Y2AgGaO5 (space group P31m)
functional: DFT-r2SCAN
magnetic moment per formula unit: 0.00 μB

Ga₂CaBr₅Cl (space group P2₁2₁2₁, No. 19)
functional: r2SCAN+rVV10
magnetic moment per formula unit: 0.00 μB

PaCr₂Li₂O₇ (space group Cm, No. 8)
functional: r2SCAN+U
magnetic moment per formula unit: 5.00 μB

MnZrTe₄ (space group P3̄m1, No. 164)
functional: rev-vdW-DF2
remark: another spin order may be lower
magnetic moment per formula unit: 2.78 μB

SnNi₄Ge₃ (space group Imm2, No. 44)
functional: DFT-r2SCAN
magnetic moment per formula unit: 0.00 μB

diindium trisulfide (space group R3̄c, No. 167)
functional: r2SCAN+rVV10
magnetic moment per formula unit: 0.00 μB

Al₁₅Rh₇Ti₈ (space group Imm2, No. 44)
functional: DFT-r2SCAN
magnetic moment per formula unit: 0.00 μB

TaRuSr₂O₆ (space group P4/mmm, No. 123)
functional: AM05
magnetic moment per formula unit: 1.00 μB